First-principles data

W3Se4S2 (No. 187) by r2SCAN → ordinary refractive index 3.705, n (E ∥ c) 2.302
BaSiTeO6 (No. 149) by r2SCAN (remark: signs depend on the cell's orientation) → electronic EO coefficient r22^el 1.07 pm/V, electronic EO coefficient r41^el 0.00 pm/V
Sc8PtZn2 (C2/m) by r2SCAN → elastic constant C11 106 GPa, elastic constant C12 50.9 GPa, elastic constant C13 61.8 GPa, elastic constant C22 113 GPa, elastic constant C23 53.0 GPa, elastic constant C33 110 GPa
BaCo2GeP (No. 107) by r2SCAN → real part ε_1 of the complex permittivity for 633 nm light -1.2, imaginary dielectric function ε_2(633 nm) 12